At the GGA-PBE level, HfSnSe₄ (space group P4̄m2, no. 115) shows a volume of the conventional unit cell of 155.5 Å³ and a number of atoms in the cell of 6.

At the SevenNet-0 (machine-learned potential) level, Mg₂Ni₂Sn (space group P4/mbm, no. 127) shows a volume of the conventional unit cell of 165.7 Å³ and a number of formula units Z of 2.

At the GGA-PBEsol level, HfSnO₄ (space group I4₁/amd, no. 141) shows a volume of the conventional unit cell (24 atoms) of 308.2 Å³.

According to GGA-PBEsol, MoNi₂ (space group P6/mmm, no. 191) has a cell volume V (Z = 1) of 35.57 Å³.

At the GGA-PBEsol level, SrHg2As2 (space group R-3m) shows a unit cell volume (hexagonal axes, Z = 3) of 409.1 Å³.

At the HSE level, LaHfBiO₆ (space group P312, no. 149) shows a unit cell volume (9 atoms) of 135.5 Å³.

At the MS2 level, Cr3Si-type Nb₃Pt shows a cell volume V (Z = 2) of 136.0 Å³.

At the optB86b-vdW level, Sc₂P (space group P4/nmm, no. 129) shows a conventional cell volume (Z = 2) of 109.3 Å³.

According to r²SCAN, Mn₂Sn₃ (space group C2/m, no. 12) has a unit cell volume (10 atoms) of 219.0 Å³.

At the HSE level, LaAg₄In (space group F4̄3m, no. 216) shows a volume of the unit cell (Z = 4) of 514.4 Å³.

At the r²SCAN level, AuB₆N₄ (space group P3̄, no. 147) shows a volume of the conventional unit cell of 669.2 Å³, a number of atoms in the cell of 66 and a volume per atom of 10.14 Å³.

According to r²SCANh, Y₄Bi₄AuInSn₆O₂₈ (space group P1, no. 1) has a unit cell volume (Z = 1) of 580.4 Å³.